| formula | space group | theory | result |
|---|---|---|---|
| lead zirconium hafnium oxide Pb₃Zr₂HfO₉ | P3m1, trigonal | PBEsol | volume of the conventional unit cell 216.4 Å³; number of formula units Z 1 |
| cerium indium nitride Ce₃InN | Pm3̄m, cubic | PBE | volume of the conventional unit cell (Z = 1) 120.2 Å³ |
| barium gallium lead oxide BaGa₂PbO₆ | R3̄, rhombohedral | PBEsol | volume of the conventional unit cell (hexagonal axes) 465.9 Å³; number of atoms in the cell 30 |
| TaCo | R-3m | PBEsol | volume of the conventional unit cell (hexagonal axes, 6 atoms) 85.70 Å³ |
| CsTl4F5 | I4 | r²SCAN+rVV10 | volume of the conventional unit cell (Z = 2) 445.0 Å³; volume per atom 22.25 Å³ |
| magnesium nickel titanium oxide Mg₄Ni₂TiO₈ | I4/mmm, tetragonal | HSE06 | volume of the conventional unit cell (Z = 2) 295.8 Å³ |
| Be4Se3O | P-43m | r2SCAN | volume of the conventional unit cell 112.9 Å³; number of atoms in the cell 8 |
| zirconium nickel gold silicide ZrNiAuSi₂ | I4̄m2, tetragonal | PBEsol | volume of the conventional unit cell (Z = 2) 150.5 Å³ |
| Pd₄Bi₃ intermetallic | I4/mmm, tetragonal | r2SCAN | volume of the conventional unit cell 281.7 Å³; number of atoms in the cell 14 |
| MnTiO₃ (manganese titanate) | Pnma, orthorhombic | r²SCAN+U | volume of the conventional unit cell 206.8 Å³; number of atoms in the cell 20; volume per atom 10.34 Å³ |
| RuRh intermetallic | P4/nmm, tetragonal | SevenNet-0 (machine-learned potential) | volume of the conventional unit cell 57.38 Å³; number of atoms in the cell 4; volume per atom 14.35 Å³ |
| Ca₃SiO | Imma, orthorhombic | PET-OMAD-S (machine-learned potential) | volume of the conventional unit cell (20 atoms) 404.5 Å³ |
| BaSn₄(PO₄)₆ | R3̄, rhombohedral | r2SCAN | volume of the conventional unit cell (hexagonal axes) 1425 Å³; number of formula units Z 3 |
| lanthanum ruthenium fluoride LaRuF₇ | P2₁2₁2₁, orthorhombic | r²SCAN+rVV10 | volume of the conventional unit cell 437.0 Å³; number of formula units Z 4 |
| Bi₂InSe₄Cl | C2/m, monoclinic | PBEsol | volume of the conventional unit cell 407.5 Å³; number of formula units Z 2; volume per atom 25.47 Å³ |
| Ce₂MnO₂Te₂ | C2/m, monoclinic | r2SCAN | volume of the conventional unit cell 312.1 Å³; number of atoms in the cell 14 |
| ZnIn₂S₄ (zinc indium sulfide) | Fd3̄m, cubic | PET-OMAD-S (machine-learned potential) | volume of the conventional unit cell (Z = 8) 1185 Å³ |
| rubidium rhodium selenide RbRhSe₂ | R3m, rhombohedral | r2SCAN | volume of the conventional unit cell (hexagonal axes, Z = 3) 290.6 Å³ |
| Hf | P6/mmm | PBEsol | volume of the conventional unit cell 63.91 Å³; number of atoms in the cell 3; volume per atom 21.30 Å³ |
| scandium iridium germanide Sc₂Ir₃Ge | P6₃/mmc, hexagonal | r2SCAN | volume of the conventional unit cell 196.1 Å³; number of formula units Z 2 |
| Cd₄SSe₂Te | P3m1, trigonal | PBEsol | volume of the conventional unit cell (8 atoms) 234.0 Å³ |
| Li₂TeS₃ | P2₁/c, monoclinic | MACE-MPA-0+D3(BJ) (machine-learned potential) | volume of the conventional unit cell 450.6 Å³; number of atoms in the cell 24 |
| CaSeO4 | I41/a | r2SCAN | volume of the conventional unit cell (Z = 4) 298.9 Å³; volume per atom 12.45 Å³ |
| rubidium lithium lutetium telluride RbLiLu₂Te₄ | R3̄m, rhombohedral | r2SCAN | volume of the conventional unit cell (hexagonal axes) 767.8 Å³; number of formula units Z 3; volume per atom 31.99 Å³ |